{"formula": "SrTb2S4", "sg": "Pnma", "xc": "r2SCAN+rVV10", "unit cell volume (Z = 4) [Å³]": 683.2}
{"formula": "orthorhombic Na₂CoGeO₄", "sg": "Pmn2₁", "xc": "r2SCAN+U", "unit cell volume [Å³]": 212.6, "number of atoms in the cell": 16}
{"formula": "tetragonal V₅Fe", "sg": "P4/mmm", "xc": "r²SCAN", "unit cell volume (Z = 1) [Å³]": 75.50, "volume per atom [Å³]": 12.58}
{"formula": "cubic Au₃TaS₄", "sg": "P4̄3m", "xc": "r²SCAN", "unit cell volume [Å³]": 209.2, "number of atoms in the cell": 8}